Simulation summary

## Rh(111) on AlF3(10−10) (rhombohedral trifluoride structure)
r2SCAN+rVV10 with HSE06 band edges results
n-type Schottky barrier height: 2.96 eV

## Cu3Au(111)/BaSO4(100)
r2SCAN+rVV10 with HSE06 band edges results
n-type Schottky barrier height: 3.56 eV